First-principles data

BaGdCo2O5 (space group P4/mmm), (101) surface, ending in half a plane of Ba over O by r2SCAN meta-GGA -> surface energy 0.88 J/m²
TiC(100) (Fm-3m) covered by TaP(001) (I4_1md) by r2SCAN+rVV10 -> minimum atom–atom distance between film and substrate 2.13 angstrom
MgRuZn (space group Amm2) by PET-OMat-S (machine-learned potential) -> compression modulus 126 GPa
Rb2MgGeTe4 (space group I-42m) by GLLB-SC -> calculated energy gap 1.78 eV
ZnVCl4 (space group P2/m) by r2SCAN+U+rVV10 -> hole DOS mass mdh 17 mₑ, effective density of states in the valence band at 300 K 1.8e+21 cm^-3, valence-band separation Ev1 − Ev2 within the VBM spin channel 0.01 eV
zinc-blende SiGe (space group F-43m), complex of interstitial O and substitutional C on the Si site, an ordered alloy by r2SCAN meta-GGA (remark: C_Si–O_i(0) can rearrange into a lower defect; C_Si(0) can rearrange into a lower defect) -> E_bind (> 0 is attractive) for C_Si[0] + O_i[0] -> (C_Si–O_i)[0] 0.46 eV
V3O4F2 (space group Pmn2_1) by r2SCAN+U -> volume 10.5 Å3/atom
BaCu2O2 (space group I4_1/amd) by Boltzmann equation in the hybrid HSE06 -> wave-like tunneling fraction of κL at 300 K from the Boltzmann transport equation with HSE06 12.91 %, HSE06 Boltzmann-transport lattice thermal conductivity anisotropy (highest/lowest direction) at 300 K 1.55, HSE06 lattice thermal conductivity along the least conductive direction at 300 K 1.84 W/m-K, avg. phonon linewidth/frequency (300 K, BTE, HSE06) 4.71 %, direction-averaged lattice thermal conductivity κ_lat at 300 K from the HSE06 phonon BTE 2.51 W/m-K
Rb2In3 (space group I4/mmm) by r2SCAN meta-GGA -> ⟨q_Bader⟩(Rb) 0.71 e, ⟨q_Bader⟩(In) -0.48 e
Au3AgIn3Sb2 (space group I-4m2), -2% biaxial strain in the (110) plane by DFT-LDA -> electronic density of states near the Fermi level (within about 0.2 eV) 0.285 states/eV per atom
SiTe (space group C2) by HSE06+D3 -> average spacing between adjacent layers 6.997 angstrom
LiAlCr4S8 (space group F-43m) by r2SCAN meta-GGA -> calculated energy gap 1.82 eV
beta1-Cu3Al (space group Fm-3m) by r2SCAN meta-GGA -> imaginary part of the dielectric constant due to interband transitions at 3 eV 13, imaginary part of the dielectric constant due to interband transitions at 5 eV 6.0
Ag2Zn3Al4 (space group P3m1) by r2SCAN meta-GGA -> ħω_p (intraband, unscreened) 6.95 eV, unscreened plasma energy (minimum over polarisation directions) 6.41 eV, lowest plasmon excitation energy 12.84 eV, −ε1/ε2 at 633 nm 2.4, opaque-surface solar absorptance α_sol 11 %, light transmittance τv of a 10 nm layer 12 %
InMoN2 (space group P-3) by r2SCAN meta-GGA -> enthalpy of formation -0.30 eV/atom
CoInSn4 (space group C2/c) by r2SCAN meta-GGA -> density 7.55 g/cm^3